DFT results

SiGe [I4̄m2] by GFN1-xTB (tight binding) -> unit cell volume 71.55 Å³, number of formula units Z 2
MgGa₂SnN₄ [Fmm2] by r2SCAN -> unit cell volume (32 atoms) 403.3 Å³
BaSrInSbO₆ [F4̄3m] by r2SCAN -> unit-cell volume 555.6 Å³, number of formula units Z 4
RbGeBr₃ [Pc] by r2SCAN+rVV10 -> unit-cell volume (Z = 4) 679.0 Å³
Te [Pm3̄m] by PBEsol -> cell volume V (1 atom) 31.30 Å³
Li₃PO₄ [P4̄3m] by PBEsol -> unit cell volume (8 atoms) 76.61 Å³
Sc₂AlIn₃N₆ [P2/m] by r2SCAN -> cell volume 138.9 Å³, number of formula units Z 1
YNiRhB₂C [I4̄m2] by r2SCAN -> conventional cell volume 137.4 Å³, number of formula units Z 2